With r2SCAN meta-GGA, we obtain for intermetallic Sc2Mg2Ru (I4/mmm, tetragonal) an elastic tensor component C11 of 163 GPa, an elastic tensor component C12 of 24.5 GPa, an elastic tensor component C13 of 48.7 GPa, an elastic tensor component C33 of 62.8 GPa, an elastic tensor component C44 of 55.2 GPa and an elastic tensor component C66 of 22.1 GPa.

With r²SCAN+rVV10, we obtain for Bi2SnTe4 (bismuth tin telluride) (R-3m, rhombohedral) an elastic tensor component C11 of 73.3 GPa, an elastic tensor component C12 of 18.1 GPa, an elastic tensor component C13 of 20.3 GPa, an elastic tensor component C33 of 36.2 GPa, an elastic tensor component C44 of 25.2 GPa and an elastic tensor component C14 of 12.8 GPa.

Calculations on Y2MgCoO6 (yttrium magnesium cobalt oxide) (P21/c, monoclinic) with r²SCAN+U yield an elastic tensor component C46 of 10.3 GPa.

With r²SCAN+U, we obtain for Ni2HfSnO6 (nickel hafnium tin oxide) (R3, rhombohedral) an elastic tensor component C15 of -1.6 GPa.

With r²SCAN+rVV10, we obtain for C14H8N2O6U (P-1, triclinic) an elastic tensor component C45 of -32.5 GPa, an elastic tensor component C46 of -22.1 GPa and an elastic tensor component C56 of 16.6 GPa.

With r²SCAN+U, we obtain for MgMo2O10P2 (P-1, triclinic) an elastic tensor component C44 of 106 GPa, an elastic tensor component C55 of 83.3 GPa, an elastic tensor component C66 of 43.3 GPa, an elastic tensor component C14 of -6.6 GPa, an elastic tensor component C15 of 17.8 GPa and an elastic tensor component C16 of 5.7 GPa.

Calculations on As2Se3 (Pnma) with r²SCAN+rVV10 yield an elastic tensor component C11 of 25.7 GPa, an elastic tensor component C12 of 14.5 GPa, an elastic tensor component C13 of 17.3 GPa, an elastic tensor component C22 of 99.7 GPa, an elastic tensor component C23 of 18.7 GPa and an elastic tensor component C33 of 26.1 GPa.

Calculations on intermetallic LaYSc6 (P-6m2, hexagonal) with r2SCAN meta-GGA yield an elastic tensor component C11 of 82.8 GPa, an elastic tensor component C12 of 33.1 GPa, an elastic tensor component C13 of 23.1 GPa, an elastic tensor component C33 of 97.6 GPa and an elastic tensor component C44 of 27.0 GPa.